When Au8Ca2Sn [C2/m, monoclinic] is calculated with DFT-r2SCAN, the ΔE_hull is 45 meV/atom, the cohesive energy is 3.61 eV atom⁻¹, the D(EF) is 0.32 per eV per atom, the γ_bare is 8.1 mJ/(mol K²), the crystallographic density Dx is 13.05 g cm⁻³ and the energy of formation including the spin-orbit interaction is -0.446 eV atom⁻¹. When Pt2InSn2 [P63/mmc] is calculated with DFT-r2SCAN, the ΔE_hull is 28 meV/atom, the cohesive energy is 4.61 eV atom⁻¹, the D(EF) is 0.34 per eV per atom, the γ_bare is 4.00 mJ/(mol K²), the crystallographic density Dx is 11.47 g cm⁻³ and the energy of formation including the spin-orbit interaction is -0.525 eV atom⁻¹. We ran DFT-r2SCAN on Al8Cu4Nd [I4/mmm, tetragonal] and found that its ΔE_hull is 0.0 meV/atom, its D(EF) is 0.24 per eV per atom, its γ_bare is 7.4 mJ/(mol K²) and its crystallographic density Dx is 5.15 g cm⁻³. When NiSn6Y2 [Cmmm, orthorhombic] is calculated with DFT-r2SCAN, the ΔE_hull is 0.0 meV/atom, the cohesive energy is 4.10 eV atom⁻¹, the D(EF) is 0.32 per eV per atom, the γ_bare is 6.84 mJ/(mol K²), the crystallographic density Dx is 7.23 g cm⁻³ and the energy of formation including the spin-orbit interaction is -0.489 eV atom⁻¹. We ran r2SCAN+U+rVV10 on K3Co2Br8 [R-3m] and found that its ΔE_hull is 85 meV/atom, its D(EF) is 0.57 per eV per atom, its γ_bare is 17.3 mJ/(mol K²) and its crystallographic density Dx is 3.49 g cm⁻³. When Ir4PtRh7 [P-1, triclinic] is calculated with DFT-r2SCAN, the ΔE_hull is 8 meV/atom, the cohesive energy is 6.05 eV atom⁻¹, the D(EF) is 1.08 per eV per atom, the γ_bare is 30.6 mJ/(mol K²), the crystallographic density Dx is 16.66 g cm⁻³ and the energy of formation including the spin-orbit interaction is -0.037 eV atom⁻¹. We ran DFT-r2SCAN on SrCaCuGa [Amm2] and found that its ΔE_hull is 47 meV/atom, its cohesive energy is 2.92 eV atom⁻¹, its D(EF) is 0.70 per eV per atom, its γ_bare is 6.60 mJ/(mol K²) and its crystallographic density Dx is 3.94 g cm⁻³. When Ce2PuO4Te [P4/mmm] is calculated with r2SCAN+U, the ΔE_hull is 19 meV/atom, the D(EF) is 0.66 per eV per atom, the γ_bare is 12.48 mJ/(mol K²), the crystallographic density Dx is 8.15 g cm⁻³ and the total DOS at the Fermi energy calculated with SOC is 0.61 per eV per atom.